{"formula": "ZrS₃", "sg": "Cmcm, no. 63", "case": "As substituting for S (AsS), at (0.2, 0.91, 0.25), Wyckoff 8g, synthesis conditions most conducive to this defect", "xc": "r²SCAN+rVV10 with HSE06 band edges", "defect formation energy ΔHD,q (q = +3, EF = EV) [eV]": -0.02, "defect formation energy ΔHD,q (q = +2, EF = EV) [eV]": 0.17, "defect formation energy ΔHD,q (q = +1, EF = EV) [eV]": 0.52, "defect formation energy ΔHD,q (q = 0, EF = EV) [eV]": 1.31, "defect formation energy ΔHD,q (q = -1, EF = EV) [eV]": 2.52}
{"formula": "MoMnRu6", "sg": "P-6m2", "case": "j: 0.95, double counting: fixed, bands: r2scan, kelvin: 600", "xc": "r²SCAN+DMFT at 600 K with J = 0.95 eV and a fixed double counting, paramagnetic", "PM-state E_gap (DMFT) [eV]": 0.0, "maximum persistent local magnetic moment along one axis in the paramagnetic state (DMFT) [μB]": 1.83, "largest equal-time local moment along one axis in DMFT [μB]": 2.84}
{"formula": "MnGeS₃", "sg": "P2₁/c, no. 14", "xc": "r²SCAN+rVV10", "electron mass 10° off the ab-plane normal [m_e]": 1.8, "b-axis electron effective mass [m_e]": 4.6, "conduction-band effective mass at 10° from the a axis [m_e]": 5.9}
{"formula": "TaCoTe₂", "sg": "P2₁/c, no. 14", "case": "free-standing 2D crystal, N = 2 layers", "xc": "rVV10", "cleaving energy [J m-2]": 0.5}
{"formula": "CeSm₂YN₄", "sg": "P2/m, no. 10", "xc": "DFT-HSE06", "remark": "4f levels left out", "calculated bandgap energy [eV]": 0.0}
{"formula": "Sr2CoTiO6", "sg": "P4/mmm", "xc": "r²SCAN+U", "interband part of Im ε(ω) at a photon energy of 3 eV": 1.8, "interband part of Im ε(ω) at a photon energy of 5 eV": 4.3}
{"formula": "Au3SiP7", "sg": "P21/m", "xc": "DFT-r2SCAN", "Au 5d projected DOS at the Fermi level (states/eV per Au atom)": 0.014, "Si 3p projected DOS at the Fermi level (states/eV per Si atom)": 0.005, "P 3p projected DOS at the Fermi level (states/eV per P atom)": 0.018}
{"formula": "Cs3PrSm2Se6", "sg": "C2/m", "xc": "r²SCAN+rVV10", "remark": "4f levels left out", "calculated Eg (direct) [eV]": 2.43}
{"formula": "MgCl₂·H₂O", "sg": "Pnma, no. 62", "xc": "r²SCAN with spin–orbit coupling", "spin-splitting energy ΔE (VB) [meV]": 0.00, "spin-splitting parameter α of the valence band [eV Å]": 0.00, "energy separation of the spin-split conduction bands [meV]": 0.00, "conduction-band spin-splitting constant α [eV Å]": 0.00}
{"formula": "La4Pt3Ga16", "sg": "P4/mmm", "xc": "DFT-r2SCAN", "N(EF) including spin-orbit coupling [per eV per atom]": 0.27}
{"formula": "La (0001) (P6₃/mmc) contact on La₂SiO₅ (10-1) (P2₁/c)", "xc": "r²SCAN+rVV10 with HSE06 band edges", "remark": "this method failed a lab check: a barrier's change between two metals on one substrate", "Schottky barrier to the conduction band [eV]": 1.49, "Schottky barrier to the valence band [eV]": 4.75}
{"formula": "Cu2BeSnSe4", "sg": "I-4", "xc": "DFT-r2SCAN", "highest phonon frequency ω_max [cm⁻¹]": 473, "highest Γ-point LO phonon wavenumber [cm⁻¹]": 467, "first moment of the normalized phonon density of states [cm⁻¹]": 180, "equivalent Debye temperature for the first phonon frequency moment [K]": 346, "width of the widest forbidden frequency range between phonon bands [cm⁻¹]": 183, "E_ZPE [meV atom⁻¹]": 33.5}
{"formula": "GaSb (111)B (F-43m)/CdSe (0001)A (P6₃mc) heterointerface", "xc": "r²SCAN+rVV10 with HSE06 band edges", "VBM of GaSb relative to CdSe [eV]": 1.53, "CBM of GaSb relative to CdSe [eV]": 0.69}
{"formula": "AlB3N4", "sg": "P-43m", "case": "at 8 GPa", "xc": "DFT-PBEsol", "lowest zone-center optical phonon frequency (negative if imaginary) [cm⁻¹]": 454.8, "average lattice thermal conductivity at 300 K [W m-1 K-1]": 169.2, "mean phonon thermal conductivity κph at 300 K, excluding phonon-isotope scattering [W m-1 K-1]": 179.2}
{"formula": "B1 NaCl", "case": "(100) surface plane, NaCl termination above NaCl", "xc": "DFT-r2SCAN", "mean in-plane tensile surface stress [N/m]": 0.5}
{"formula": "diamond-cubic C", "case": "Li diffusing interstitially, charge state +1", "xc": "RPA+ on r²SCAN's orbitals", "migration energy Em for 3D transport [eV]": 1.91}
{"formula": "RbNaLiSb", "sg": "R3m, no. 160", "xc": "DFT-r2SCAN", "formation enthalpy [eV/atom]": -0.6}
{"formula": "MoMn₃Ga₂C₂", "sg": "P3m1, no. 156", "xc": "r²SCAN with spin–orbit coupling", "orbital moment per Mo atom (M ∥ c) [μB]": -0.001, "Mo orbital magnetic moment (spin quantization axis along a) [μB]": -0.003}
{"formula": "CoP₂O₇", "sg": "P2₁, no. 4", "xc": "r²SCAN+U", "n(Co 3d) per atom summed over filled states": 6.7, "n(P 3p) per atom summed over filled states": 1.0, "n(O 2p) per atom summed over filled states": 5.0}
{"formula": "MgZrS₂", "sg": "P6₃/mmc, no. 194", "case": "at the lattice parameters of MgZrSe₂", "xc": "DFT-PBEsol", "stiffness matrix element C33 [GPa]": 136.8, "stiffness matrix element C44 [GPa]": 36.86, "Hill-averaged Poisson ratio": 0.194, "polycrystalline longitudinal sound velocity [km/s]": 5.467, "shear sound speed (polycrystalline) [km/s]": 3.368, "ΘD (elastic) [K]": 409.0}
{"formula": "Sc2MgTi", "sg": "P4/mmm", "case": "(101) surface, ending in half a plane of Ti over Sc", "xc": "DFT-r2SCAN", "mean in-plane tensile surface stress [N/m]": 0.8}
{"formula": "K3LaSb2O6", "sg": "P-3m1", "xc": "DFT-r2SCAN", "energy above the ground-state hull [meV atom⁻¹]": 0.0, "E_coh [eV/atom]": 4.53, "ρ [g/cm³]": 4.12, "spin-orbit-corrected formation energy per atom [eV/atom]": -2.140}
{"formula": "YTi₂N₂", "sg": "Immm, no. 71", "case": "neutral N vacancy defect (VN)", "xc": "r²SCAN with the RPA's correction", "RPA-corrected E_f(V_N) [eV]": 4.29}
{"formula": "Mg₅NiAg₆", "sg": "Immm, no. 71", "xc": "DFT-r2SCAN", "ħω_p [eV]": 6.29, "Fermi velocity vF (rms) [×10⁵ m/s]": 8.19, "ρ0 × λ [×10⁻¹⁶ Ω m²]": 10.9, "minimum plasma frequency [eV]": 5.94, "highest plasma frequency ωp in any direction [eV]": 6.71, "ρλ along the most favorable axis [×10⁻¹⁶ Ω m²]": 9.74}
{"formula": "ZrMoAl₆", "sg": "P4/mmm, no. 123", "xc": "DFT-r2SCAN", "Mo quadrupolar coupling magnitude [MHz]": 7.77, "highest zero-field quadrupole resonance frequency of the Mo nuclei [MHz]": 2.33}
{"formula": "La₂Pt₃In₅", "sg": "Cmc2₁, no. 36", "xc": "DFT-r2SCAN", "N(EF) including spin-orbit coupling [per eV per atom]": 0.53}
{"formula": "MgTiO₃", "sg": "Cmc2₁, no. 36", "xc": "r²SCAN+D3(BJ)", "remark": "doubtful", "conduction-band effective mass [m_e]": 2.17}
{"formula": "TaPtGa", "sg": "F-43m, no. 216", "case": "n-type conduction", "xc": "HSE06 with spin–orbit coupling", "Seebeck coefficient (1e+18 cm⁻³ doping, 300 K) [uV/K]": -453, "Seebeck coefficient (1e+19 cm⁻³ doping, 300 K) [uV/K]": -259, "Seebeck coefficient (1e+20 cm⁻³ doping, 300 K) [uV/K]": -96, "Seebeck coefficient (1e+21 cm⁻³ doping, 300 K) [uV/K]": -39}
{"formula": "GaAlS₃", "sg": "Cc, no. 9", "case": "calculated at 600 K", "xc": "DFT-r2SCAN", "κL,a [W m-1 K-1]": 3.8, "b-direction phonon thermal conductivity kph [W m-1 K-1]": 3.0, "c-axis lattice thermal conductivity [W m-1 K-1]": 4.8}
{"formula": "CaIn₂P₂ (0001) (P6₃/mmc)/GaGeTe (0001) (R-3m) heterointerface", "xc": "r²SCAN+rVV10 with HSE06 band edges", "VBM of CaIn₂P₂ relative to GaGeTe [eV]": 0.263, "CBM of CaIn₂P₂ relative to GaGeTe [eV]": 0.601}
{"formula": "Sc4RhIr2", "sg": "R-3m", "xc": "DFT-r2SCAN", "reflectivity (450 nm) [%]": 39, "reflectivity (550 nm) [%]": 52, "reflectivity (633 nm) [%]": 59, "reflectivity (650 nm) [%]": 59}
{"formula": "Ag2NbVS4", "sg": "P-6m2", "xc": "DFT-r2SCAN", "formation enthalpy [eV/atom]": -0.9}